RbYO2 (R-3m)
functional: r²SCAN
electronic permittivity: 3.44
lowest optical vibration at Γ: 76 cm⁻¹
highest vibration at Γ, with the longitudinal shift: 521 cm⁻¹

FeScIrO6 (P-31c), at 300 K
functional: r²SCAN+U
frequency below which heat is carried (50%): 64 cm-1
frequency below which heat is carried (90%): 239 cm-1

MnCoGe (Pnma), at 300 K
functional: r²SCAN
remark: metallic, and in good metals electrons carry most of the heat; the lattice part leaves out scattering by electrons, so may be too high
electronic thermal conductivity by Wiedemann Franz at 300 K (PBEsol): 22 W/(m K)
lattice thermal conductivity: 5.8 W/(m K)
isotopically pure lattice thermal conductivity: 5.8 W/(m K)
lattice thermal conductivity in 100 nm grains: 4.2 W/(m K)
lattice thermal diffusivity: 2.0 mm²/s
isochoric heat capacity: 2.94 MJ/(m³ K)
heat capacity weighted anharmonic linewidth percent of frequency: 1.2

Cu2HgGeTe2Se2 (Fmm2)
functional: r²SCAN+rVV10
field gradient Vzz (Cu): 0.95 ×10²¹ V/m²
field gradient's asymmetry (Cu): 0.27
quadrupole coupling size (Cu): 5.07 MHz
highest NQR line (Cu): 2.56 MHz
field gradient Vzz (Ge): 1.33 ×10²¹ V/m²

Pb2NpS4 (Pbam)
functional: r²SCAN+rVV10
net magnetic moment: 0.4 μB/atom

GaGeCO6 (P-1)
functional: r²SCAN+rVV10
density: 3.99 g/cm³
energy above competing phases: 51 meV/atom
cohesive energy: 5.19 eV/atom

Ag6ZnGa (P-6m2)
functional: EV93
calculated band gap: 0.0 eV

monoclinic strontium aluminosilicate (C2/c)
functional: r²SCAN
energy above hull: 9 meV/atom
cohesive energy: 6.42 eV/atom
density: 3.07 g/cm³
observed: density 3.08 g/cm³ (monocelsian)

Tl2Cr2TeSe6 (C2/m)
functional: r²SCAN+rVV10
formation energy: -0.5 eV/atom

BaCaAu2Ga2 (P-3m1)
functional: r²SCAN
volume: 25 Å³/atom

CsUO2(NO3)3 (R-3c)
functional: r²SCAN
mean phonon frequency (Cs): 55 cm-1
mean phonon frequency (U): 135 cm-1
mean phonon frequency (N): 926 cm-1
mean phonon frequency (O): 460 cm-1

CaMg4 (I4/m)
functional: r²SCAN
quadrupole coupling size (Mg): 0.903 MHz
highest NQR line (Mg): 0.247 MHz